HSE gives orthorhombic zinc tin nitride (space group Pna2_1) a frequency of the most intense Raman mode above 50 cm⁻¹ calculated with HSE06 of 574 cm⁻¹, a HSE06-calculated scattering efficiency S of the strongest Raman band above 50 cm⁻¹ of 1394.2 10⁻⁹ per cm and steradian, a HSE06-calculated total Raman efficiency S_tot for shifts above 50 cm⁻¹ without LO lines of 1861.7 10⁻⁹ per cm and steradian, a fraction of the total integrated Raman intensity in the strongest peak (HSE06) of 75 % and a maximum phonon frequency ω_max at Γ (HSE06, no NAC) of 691 cm⁻¹.

r²SCAN gives La10Sn3Ge3 (space group P-62m) a net magnetization of 0.29 μB per atom.

r2SCAN+rVV10 gives rhombohedral BiLa3O6 (space group R-3) a formation energy from the elements of -3.09 eV per atom.

r²SCAN gives perovskite potassium tantalate (uniaxially strained by -2% along [111]) a lowest zone-center optical phonon frequency (negative if imaginary) of 49.34 cm⁻¹.